Calculated properties

Formula	Symmetry	experimental value	Method	Result
LiCe3SiS7	P63	density 4.338 g/cm³ (hexagonal, calculated from lattice parameters)	r²SCAN	energy above hull 0.0 meV/atom; cohesive energy 5.20 eV/atom; density 4.29 g/cm³
Sr-Au-Zn compound Sr₂Au₆Zn₃	R3̄c	-	r²SCAN	bulk modulus 86 GPa
ILaNa₂O₆	R3̄	-	GGA-PBEsol	hole mass (harmonic mean over directions) 2.000 m_e; shear modulus (Hill average) 49.22 GPa; Young's modulus (Hill average) 125.5 GPa; elastic constant C11 166.5 GPa; elastic constant C12 57.07 GPa
barium strontium lead fluoride (BaSr₂PbF₈)	I4/mmm	-	r²SCAN	electron mass (in the ab plane) 1.0 m_e; electron mass (along c) 20 m_e